sodium silver fluoride (NaAgF2) (space group P63/mmc, no. 194)
functional: r2SCAN+D4
static permittivity: 7.2